DFT results

Formula & Space group & Theory & Remark & Result \\
\hline
inverse perovskite La3SnN & - & r2SCAN+rVV10 & - & volume of the unit cell 131.8 Å³; number of formula units Z 1 \\
TiIr2 & Cmmm & optB88-vdW & - & volume of the unit cell 177.9 Å³; number of atoms in the cell 12 \\
FeRh6B3 & Cmc2_1 & r²SCAN & - & volume of the unit cell 459.2 Å³; number of formula units Z 4 \\
La3Tl2Ga & P-3m1 & PET-OMat-S (machine-learned potential) & - & volume of the unit cell 181.3 Å³; number of formula units Z 1 \\
MgCd3TeSe3 & P1 & r²SCAN & - & volume of the unit cell (8 atoms) 238.4 Å³ \\
Y2FeAl4Ga2 & I4/mmm & HSE06 & doubtful & volume of the unit cell 333.6 Å³; number of atoms in the cell 18 \\
hexagonal BaZrSe3 & - & PET-OMat-S (machine-learned potential) & - & volume of the unit cell 290.3 Å³; number of formula units Z 2; volume per atom 29.03 Å³ \\
Cs3Al3Sb4 & P2_1/c & r²SCAN & - & volume of the unit cell (40 atoms) 1516 Å³; volume per atom 37.90 Å³ \\
Co8Rh15VS32 & R-3m & r²SCAN & - & volume of the unit cell (hexagonal axes, Z = 3) 2848 Å³ \\
creedite (Ca3Al2(SO4)(OH)2F8·2H2O) & - & r²SCAN & - & volume of the unit cell 1188 Å³; number of formula units Z 4; volume per atom 10.61 Å³ \\
HgV2O6 & C2/m & r²SCAN & - & volume of the unit cell (Z = 2) 239.4 Å³ \\
HfW3C2N2 & R-3m & r²SCAN & - & volume of the unit cell (hexagonal axes, 24 atoms) 257.8 Å³ \\